DFT results

| Crystal | Symmetry | Theory | Result |
|---|---|---|---|
| LaMg2H7 | P41212 | r2SCAN + spin-orbit coupling | energy separation of the spin-split valence bands 43 meV; spin splitting of the conduction band 10 meV |
| Cu2CdGeTe2Se2 | C2 | r2SCAN + spin-orbit coupling | energy separation of the spin-split valence bands 49 meV; VB spin-splitting coefficient α 2.0 eV Å; spin splitting of the conduction band 37 meV; SOC-induced spin-splitting parameter α (conduction band) 2.1 eV Å |
| LuAlO3 | Cmcm | r2SCAN + spin-orbit coupling | energy separation of the spin-split valence bands 0.00 meV; VB spin-splitting coefficient α 0.00 eV Å; spin splitting of the conduction band 0.00 meV; SOC-induced spin-splitting parameter α (conduction band) 0.00 eV Å |
| C6H4Cu2N2S2 | Ama2 | r2SCAN + spin-orbit coupling | energy separation of the spin-split valence bands 0.00 meV; spin splitting of the conduction band 0.00 meV |
| CuGaHfSe3 | Cmcm | r2SCAN + spin-orbit coupling | energy separation of the spin-split valence bands 0.00 meV; VB spin-splitting coefficient α 0.00 eV Å; spin splitting of the conduction band 0.00 meV; SOC-induced spin-splitting parameter α (conduction band) 0.00 eV Å |
| La2CuInS5 | Pnma | r2SCAN + spin-orbit coupling | energy separation of the spin-split valence bands 0.00 meV; VB spin-splitting coefficient α 0.00 eV Å; spin splitting of the conduction band 0.00 meV; SOC-induced spin-splitting parameter α (conduction band) 0.00 eV Å |
| RbKH2Br4 | I422 | r2SCAN + spin-orbit coupling | energy separation of the spin-split valence bands 0.00 meV; spin splitting of the conduction band 0.00 meV |
| CdGa2Cl4 | Pbam | r2SCAN + spin-orbit coupling | energy separation of the spin-split valence bands 0.00 meV; VB spin-splitting coefficient α 0.00 eV Å; spin splitting of the conduction band 0.00 meV; SOC-induced spin-splitting parameter α (conduction band) 0.00 eV Å |
| C10H8N4S | P3_221 | r2SCAN + spin-orbit coupling | energy separation of the spin-split valence bands 0.00 meV; spin splitting of the conduction band 0.00 meV |
| Ac2NTeF | I-4m2 | r2SCAN + spin-orbit coupling | energy separation of the spin-split valence bands 15 meV; VB spin-splitting coefficient α 0.22 eV Å; spin splitting of the conduction band 0.00 meV |
| C12H24Br2N6S3Zn | R3 | r2SCAN + spin-orbit coupling | energy separation of the spin-split valence bands 12 meV; VB spin-splitting coefficient α 0.08 eV Å; spin splitting of the conduction band 0.00 meV |
| Sr2Hg(BO3)2 | C2/m | r2SCAN + spin-orbit coupling | energy separation of the spin-split valence bands 0.00 meV; VB spin-splitting coefficient α 0.00 eV Å; spin splitting of the conduction band 0.00 meV; SOC-induced spin-splitting parameter α (conduction band) 0.00 eV Å |